Computed values

Compound & Symmetry & Method & Mean nearest-neighbour distance of Br [angstrom] & Mean nearest-neighbour distance of I [angstrom] \\
\hline
K$_2$I$_3$Br & C2/m & PBEsol & 2.727 & 3.015 \\